Ga3N2As [Imm2]; HSE12; volume of the unit cell: 172.4 Å³; number of formula units Z: 2